Computed values

Ni11BeGe4 (I4/mmm) by r2SCAN → unit cell volume (64 atoms) 698.2 Å³
NiAs-type MoN (P63/mmc) by PBEsol → unit cell volume 39.37 Å³, number of atoms in the cell 4, volume per atom 9.842 Å³
double perovskite Ba$_{2}$ZnMoO$_{6}$ by r2SCAN → unit cell volume 533.6 Å³, number of formula units Z 4
Lu$_{3}$GaC (Pm$\bar{3}$m) by HSE06 → unit cell volume (5 atoms) 105.2 Å³, volume per atom 21.05 Å³